Calculated properties

With HSE06 hybrid DFT, we obtain for ZrTaZn (Imma) (with the lattice vectors of ZrTaAl) a calculated band gap of 0.00 eV.

Calculations on CsKCu₂C₄ (P4/mmm) with optB88-vdW yield a calculated band gap of 1.99 eV.

With HSE06 hybrid DFT, we obtain for a randomly substituted solid solution of InAs₁₋ₓSbₓ (x = 0.622) (F4̄3m) a calculated band gap of 0.24 eV.

With HSE06 hybrid DFT, we obtain for ZrNi₂Si₂ (I4/mmm) ((100) biaxial strain, ε = -2%) a calculated band gap of 0.00 eV.

With HSE06 hybrid DFT, we obtain for RuPt₃ (I4/mmm) a calculated band gap of 0.00 eV.

Calculations on Y₂InCu₃O₆ (C2/m) with HSE06 hybrid DFT yield a calculated band gap of 3.25 eV.

Calculations on Ca₇Sb₃O₂ (I4/mmm) (with the lattice vectors of Ca₇Bi₃O₂) with HISS yield a calculated band gap of 0.00 eV.

With BEEF-vdW, we obtain for W₃Ta₇ (C2/m) a calculated band gap of 0.00 eV.

Calculations on FeGaGe (F-43m) with HSE06 hybrid DFT yield a calculated band gap of 0.00 eV.

With HSE06 hybrid DFT, we obtain for CsRbMnBr4 (P21/m) a calculated band gap of 4.68 eV.

Calculations on Y₈Te₃ (C2/m) ((100) biaxial strain, ε = -1%) with r2SCAN meta-GGA yield a calculated band gap of 0.00 eV.

Calculations on Ba₂LaRuO₆ (R3̄) with GW (G0W0@r²SCAN) yield a calculated band gap of 2.16 eV.